Calculations on F in Fmmm with LDA yield a unit cell volume of 83.36 Å³, a number of atoms in the cell of 8 and a volume per atom of 10.42 Å³.
With vdW-DF-cx, we obtain for CsCl-type VFe a unit cell volume (Z = 1) of 23.08 Å³ and a volume per atom of 11.54 Å³.
With r2SCAN, we obtain for RbPuF4 in Pnma a unit cell volume of 389.5 Å³ and a number of formula units Z of 4.
Calculations on Sc2InN3 in I4/mmm with PET-OMat-S+D3(BJ) (machine-learned potential) yield a unit cell volume (12 atoms) of 140.9 Å³.